Calculated properties

Compound; Space group; Method; Result
Ti4Co2Al5; P2/m; HSEsol; cell volume (11 atoms) 162.6 Å³
tetragonal WCdBa2O6; I4/m, no. 87; DFT (LDA); "cell volume 280.7 Å³; number of formula units Z 2"
monoclinic As2Sb2Te3; C2/m, no. 12; r²SCAN+rVV10; "cell volume 401.2 Å³; number of atoms in the cell 14"
tetragonal ZnLiCsTe2; I-4m2, no. 119; r²SCAN+D3(BJ); "cell volume 306.9 Å³; number of atoms in the cell 10"
L21 Co2FeGe; -; r²SCAN+rVV10; cell volume (Z = 4) 183.8 Å³
HgGa2Se2; P-6m2; r²SCAN+rVV10; "cell volume 131.6 Å³; number of atoms in the cell 5"
monoclinic GaIn3Sb4Se4Te8; Pm, no. 6; r²SCAN+D3(BJ); "cell volume 601.5 Å³; number of atoms in the cell 20"
orthorhombic ZnHg2Te3; Imm2, no. 44; Stillinger-Weber (force field); "cell volume 381.8 Å³; number of atoms in the cell 12"
orthorhombic NaC; Immm, no. 71; DFT-PBEsol; "cell volume 139.9 Å³; number of atoms in the cell 8"
AlSb; -; PBEsol+D3; "cell volume 229.9 Å³; number of formula units Z 4; volume per atom 28.74 Å³"
rhombohedral ordered Mg0.6Zn0.4O; R-3m, no. 166; rigid-ion Morse (force field); "cell volume (hexagonal axes) 280.0 Å³; number of atoms in the cell 30; volume per atom 9.335 Å³"
monoclinic HgMg2SeTe2; Cm, no. 8; DFT-PBEsol; cell volume (12 atoms) 375.1 Å³
orthorhombic Al4NiLu; Cmcm, no. 63; DFT-PBE; "cell volume 405.1 Å³; number of atoms in the cell 24"
rhombohedral ordered In1.5Al0.5O3; R3, no. 146; DFT-PBEsol; "cell volume (hexagonal axes) 347.0 Å³; number of atoms in the cell 30"
L12 Ni3Ti; Pm-3m, no. 221; revPBE; "cell volume 47.88 Å³; number of atoms in the cell 4; volume per atom 11.97 Å³"
TaW3N4; C2; DFT-r2SCAN; "cell volume 165.3 Å³; number of formula units Z 2; volume per atom 10.33 Å³"